Calculated properties

DFT-r2SCAN predicts that K2SnSb (space group Pbcm) has a unit cell volume (16 atoms) of 575.7 Å³ and a volume per atom of 35.98 Å³.
MACE-MPA-0 (machine-learned potential) predicts that YScSi2O7 (space group C2) has a unit cell volume of 275.8 Å³ and a number of atoms in the cell of 22.
DFT-PBEsol gives orthorhombic Ba3ClO10P3 (space group Pca21, No. 29) a unit cell volume (68 atoms) of 1116 Å³ and a volume per atom of 16.41 Å³.
r2SCAN+U gives Lu2NiO4 (space group Cmc21) a unit cell volume (28 atoms) of 326.8 Å³ and a volume per atom of 11.67 Å³.
DFT-PBE gives filled skutterudite CeRu4Sb12 a unit cell volume (34 atoms) of 823.8 Å³.
GFN1-xTB (tight binding) gives trigonal C2GeSi3 (space group P3m1, No. 156) a volume of the conventional unit cell of 183.6 Å³ and a number of formula units Z of 2.
DFT-r2SCAN predicts that PdCuAu3 (space group C2/m) has a volume of the conventional unit cell (Z = 8) of 634.4 Å³ and a volume per atom of 15.86 Å³.
HISS predicts that cubic barium osmium hydride (Ba2OsH6) (space group Fm-3m, No. 225) has a cell volume V (36 atoms) of 514.1 Å³.
GFN1-xTB (tight binding) predicts that hexagonal niobium selenide (NbSe2) (space group P63/mmc, No. 194) has a unit cell volume of 208.3 Å³, a number of formula units Z of 4 and a volume per atom of 17.36 Å³.
r2SCAN+U gives hexagonal calcium manganese oxide (CaMnO3) (space group P6322, No. 182) a volume of the conventional unit cell of 126.2 Å³ and a number of atoms in the cell of 10.
MS-B86bl predicts that orthorhombic iridium boride (IrB2) (space group Pmmn, No. 59) has a volume of the unit cell (6 atoms) of 56.98 Å³.
PBE+D3 gives Bi4P (space group I4/mmm) a unit-cell volume of 280.9 Å³, a number of formula units Z of 2 and a volume per atom of 28.09 Å³.
DFT-r2SCAN gives monoclinic gallium aluminum nitride (GaAl2N3) (space group Cm, No. 8) a volume of the conventional unit cell (24 atoms) of 257.5 Å³.
DFT-HSE06 gives antiperovskite AlCLa3 a volume of the conventional unit cell (Z = 1) of 142.4 Å³.
PET-OMAD-S+D3(BJ) (machine-learned potential) predicts that cubic BrCl3Cu4 (space group P-43m, No. 215) has a cell volume of 148.8 Å³, a number of formula units Z of 1 and a volume per atom of 18.60 Å³.
DFT-HSE06 gives tetragonal lanthanum platinum copper carbide (La2PtCuC) (space group P4/mmm, No. 123) a volume of the unit cell of 111.3 Å³ and a number of formula units Z of 1.